At the r2SCAN+rVV10 level, Bi2MnHo6 (space group P-62m) (remark: 4f levels left out) shows a DOS at the Fermi level (SOC included) of 0.36 per eV per atom.